Calculations on Ba3H6ORu (P4/mbm, No. 127) with r2SCAN yield a volume of the unit cell (22 atoms) of 320.1 Å³.
Calculations on Mg4GeSiO8 (F-43m) with SCAN yield a volume of the unit cell of 538.5 Å³ and a number of formula units Z of 4.
Calculations on SrZrTeO6 (P312) with HSE06 yield a volume of the unit cell of 133.8 Å³ and a number of formula units Z of 1.
Calculations on SiC (P21) with SevenNet-l3i5 (machine-learned potential) yield a volume of the unit cell of 130.5 Å³, a number of atoms in the cell of 12 and a volume per atom of 10.87 Å³.
Calculations on C2H3AgClN (P2_1/m, No. 11) with HSE06+D3 yield a volume of the unit cell of 229.6 Å³, a number of formula units Z of 2 and a volume per atom of 14.35 Å³.
With HSE06+D3(BJ), we obtain for Se2Ti (P6_3mc, No. 186) a volume of the unit cell (Z = 2) of 123.7 Å³.
Calculations on Al4Ge3 (Pnnm) with r2SCAN yield a volume of the unit cell of 609.6 Å³, a number of formula units Z of 4 and a volume per atom of 21.77 Å³.
With rev-vdW-DF2, we obtain for InI (Cmcm) a volume of the unit cell (Z = 4) of 295.9 Å³.
With vdW-DF2, we obtain for rhombohedral BN a volume of the unit cell (hexagonal axes) of 57.33 Å³ and a number of atoms in the cell of 6.
With r2SCAN, we obtain for CoIr2Mo (Amm2, No. 38) a volume of the unit cell of 218.7 Å³, a number of atoms in the cell of 16 and a volume per atom of 13.67 Å³.
With HSEsol, we obtain for alpha-LiO4PZn a volume of the unit cell (Z = 32) of 2648 Å³.
Calculations on N3PTi (C2/c, No. 15) with r2SCAN yield a volume of the unit cell of 392.8 Å³, a number of formula units Z of 8 and a volume per atom of 9.820 Å³.
Calculations on C2CdV5 (Immm, No. 71) with HSE06 yield a volume of the unit cell of 188.0 Å³, a number of atoms in the cell of 16 and a volume per atom of 11.75 Å³.
Calculations on Mn2Mg5Ga (Pbam) with PET-OMat-S (machine-learned potential) yield a volume of the unit cell of 295.9 Å³, a number of formula units Z of 2 and a volume per atom of 18.49 Å³.
Calculations on PtRuSnTi (Imm2, No. 44) with PBEsol yield a volume of the unit cell (8 atoms) of 125.0 Å³ and a volume per atom of 15.62 Å³.
Calculations on Ag2HgSe4Si (I-42m, No. 121) with r2SCAN yield a volume of the unit cell (16 atoms) of 413.9 Å³.
Calculations on Br6S2Sn5 (C2/m, No. 12) with r²SCAN+rVV10 yield a volume of the unit cell (26 atoms) of 770.4 Å³.
Calculations on AgAs3 (R-3m, No. 166) with r2SCAN yield a volume of the unit cell (hexagonal axes, Z = 3) of 235.7 Å³.
With GFN1-xTB (tight binding), we obtain for NbS7SeTaW2 (Pm, No. 6) a volume of the unit cell of 203.6 Å³, a number of formula units Z of 1 and a volume per atom of 16.97 Å³.
With PBE, we obtain for O6PbSn2Sr (P4/mmm, No. 123) a volume of the unit cell of 139.8 Å³, a number of atoms in the cell of 10 and a volume per atom of 13.98 Å³.
Calculations on Si8VW3 (P2/m, No. 10) with PET-OMAD-S (machine-learned potential) yield a volume of the unit cell of 158.1 Å³ and a number of atoms in the cell of 12.
Calculations on AcAg2Mg9 (I4_1/amd, No. 141) with r2SCAN yield a volume of the unit cell of 1113 Å³ and a number of atoms in the cell of 48.
Calculations on ordered AlAs0.25P0.75 (P-43m, No. 215) with PET-OMat-S (machine-learned potential) yield a volume of the unit cell (8 atoms) of 172.0 Å³.
Calculations on ζ-C3Nb4 with r2SCAN yield a volume of the unit cell (hexagonal axes, Z = 3) of 262.3 Å³.
Calculations on BaCaHfZrO6 (Pmmm) with PBEsol yield a volume of the unit cell of 140.6 Å³ and a number of atoms in the cell of 10.
Calculations on AlAsGa2Li2 (P3m1, No. 156) with PBEsol yield a volume of the unit cell (Z = 1) of 107.5 Å³ and a volume per atom of 17.92 Å³.
Calculations on LaSbS2F2 (Pmn21) with r²SCAN+D3(BJ) yield a volume of the unit cell (12 atoms) of 229.5 Å³.
Calculations on AlY2Zn (P4/mmm, No. 123) with PET-OMat-S (machine-learned potential) yield a volume of the unit cell of 92.69 Å³, a number of formula units Z of 1 and a volume per atom of 23.17 Å³.
With LDA, we obtain for ordered Ba0.5Ca0.5As (P-6m2, No. 187) a volume of the unit cell of 117.4 Å³, a number of atoms in the cell of 4 and a volume per atom of 29.36 Å³.
With r2SCAN, we obtain for MoNaSSe (P-1, No. 2) a volume of the unit cell of 299.2 Å³ and a number of formula units Z of 4.
With r2SCAN, we obtain for BeP2 (C222_1, No. 20) a volume of the unit cell of 206.2 Å³ and a number of atoms in the cell of 12.
Calculations on GeMg3Se4 (I-42m, No. 121) with r2SCAN yield a volume of the unit cell of 441.5 Å³, a number of formula units Z of 2 and a volume per atom of 27.59 Å³.